First-principles data

At the r²SCAN level, TaV₅Pt₂ [P-4m2] shows an interband imaginary permittivity ε″ at 3 eV of 16 and an interband imaginary permittivity ε″ at 5 eV of 11.